With r2SCAN, we obtain for antiperovskite Sr₃GeO (100) (space group Pnma, orthorhombic) (3.5 Å thin film) a surface electron affinity χ of 2.35 eV. Calculations on tetragonal TiSnO₃ (100) (outermost layer half a plane of SnO, subsurface TiO₂, from the bulk band edges) with r2SCAN yield a surface electron affinity χ of 3.43 eV. With HSE06, we obtain for the (211) surface of Ag3Sn2Ge3P6 (space group I-43m) (ending in Ag over 2 Sn, from the bulk band edges) a surface electron affinity χ of 4.64 eV. With HSE06, we obtain for BaMg₂(PO₄)₂ (0001) (space group R3̄, rhombohedral) (outermost layer half a plane of Ba, subsurface O, from the bulk band edges) a surface electron affinity χ of -1.31 eV. With HSE06, we obtain for the (010) surface of Sr2FeUO6 (space group P21/c) (ending in O over O, from the bulk band edges) a surface electron affinity χ of 3.37 eV. Calculations on silver tetrachloroaurate (100) (space group C2/c, monoclinic) (outermost layer Cl, subsurface Cl and AgAu, from the bulk band edges) with HSE06 yield a surface electron affinity χ of 5.88 eV. With HSE12s, we obtain for GaB₃N₃P (112̄0) (space group P3m1, trigonal) (7.2 Å thin film) a surface electron affinity χ of 3.46 eV. Calculations on Cu₂Ga₂Se₃S (001) (space group C2, monoclinic) (outermost layer Cu, subsurface Se, from the bulk band edges) with r2SCAN yield a surface electron affinity χ of 4.28 eV. With r2SCAN, we obtain for GdTa₃O₉ (101̄) (space group P2₁/m, monoclinic) (outermost layer 2 O, subsurface Gd and O, from the bulk band edges) a surface electron affinity χ of 2.45 eV. With HSE06, we obtain for Pr₆RuBr₁₀ (001) (space group P1̄, triclinic) (outermost layer Br, subsurface Br, Br and Pr, from the bulk band edges) (remark: 4f levels left out) a surface electron affinity χ of 3.51 eV. Calculations on MgPdO₃ (101̄4) (space group R3c, rhombohedral) (outermost layer O, subsurface O and Pd, from the bulk band edges) with HSE06 yield a surface electron affinity χ of 7.32 eV. With HSE06, we obtain for a 2D sheet of NbSe₂Cl₂ (in-plane uniaxial ε = -1%, ⊥ shortest lattice translation) an electron affinity χ of 3.74 eV. Calculations on a 2D sheet of gallium selenide with LDA yield an electron affinity χ of 4.03 eV. Calculations on alpha-zinc molybdate (001) (outermost layer 3 O, subsurface Zn, from the bulk band edges) with r2SCAN yield a surface electron affinity χ of 4.10 eV. With HSE06, we obtain for KCaBe₂(BO₃)₂F (0001) (space group P3̄1c, trigonal) (outermost layer Be, subsurface BO₃, from the bulk band edges) a surface electron affinity χ of 0.78 eV. With r2SCAN, we obtain for a (10-10) film of CsVMo2O8 (about 15 Å thick, with W for the outermost Mo) an electron affinity χ of 3.98 eV. With r2SCAN, we obtain for the (10-11) surface of BaGa4O7 (space group P63/m) (ending in O over O and Ga, from the bulk band edges) a surface electron affinity χ of 3.02 eV. With HSE06+D3, we obtain for a 2D sheet of Hf₂PtS₃Se₃ (space group Cm, monoclinic) (1 layer thick) a surface electron affinity χ of 4.52 eV. With r2SCAN, we obtain for Ba(NH₃)(BH₄)₂ (101) (space group Pnma, orthorhombic) (outermost layer 2 H, subsurface half a plane of H and H, from the bulk band edges) a surface electron affinity χ of 0.76 eV. With r2SCAN+U, we obtain for CaMoF₆ (011̄2) (space group R3̄, rhombohedral) (outermost layer F, subsurface 2 F, from the bulk band edges) a surface electron affinity χ of 5.41 eV. Calculations on Ag₂SnTe₂Se (110) (space group Cmc2₁, orthorhombic) (outermost layer SnTeSe, subsurface Ag, from the bulk band edges) with HSE06 yield a surface electron affinity χ of 4.93 eV. With HISS, we obtain for Li₂SrAsH (100) (space group Cmcm, orthorhombic) (8.4 Å thin film) a surface electron affinity χ of 1.98 eV. Calculations on CASN (001) (space group P2₁, monoclinic) (outermost layer 2 N, subsurface AlSi, from the bulk band edges) with r2SCAN yield a surface electron affinity χ of 3.28 eV. Calculations on MgCoP₄O₁₂ (111̄) (space group C2/c, monoclinic) (outermost layer O, subsurface Mg, O, PO₂, O, O, P₂O (out of P₂O₂) and O, from the bulk band edges) with r2SCAN+U yield a surface electron affinity χ of 4.20 eV. Calculations on CdZn₄Te₅ (010) (space group Cm, monoclinic) (8.7 Å thin film) with HSE06 yield a surface electron affinity χ of 3.20 eV. With r2SCAN+D3(BJ), we obtain for a 2D sheet of RhSbS₃ (space group P2₁/m, monoclinic) (1 layer thick) a surface electron affinity χ of 4.74 eV. Calculations on a (100)-cut slab of Y₂Ge₃N₄O₃ (~8 Å thick, indexed on the ordered crystal's axes) with HSE03 yield an electron affinity χ of 3.48 eV. With r2SCAN, we obtain for a (100) slab of witherite (barium carbonate) (outermost layer CO₃, subsurface 2 Ba, from the bulk band edges) a surface electron affinity χ of 0.93 eV. With HSE06, we obtain for AuV₂S₄ (031) (space group Imm2, orthorhombic) (outermost layer V, subsurface S and S, from the bulk band edges) a surface electron affinity χ of 5.26 eV. Calculations on Cu₂GaAlSe₂S₂ (110) (space group C2, monoclinic) (outermost layer Se, subsurface Ga, from the bulk band edges) with r2SCAN yield a surface electron affinity χ of 4.03 eV. Calculations on alumina (001) (space group P2₁/c, monoclinic) (7.5 Å thin film) with r2SCAN yield a surface electron affinity χ of 3.75 eV. Experimentally, Al2O3 (amorphous) has a surface electron affinity of 3 eV. With HSE06, we obtain for a neutral vacancy on the Se sublattice (site 3 of 3) in a sheet of Hf₃TiS₅Se₃ (periodic cell with 36 atoms) (remark: doubtful: a missing or small moment may come from starting with too little spin, or none) an electron affinity χ of 4.89 eV.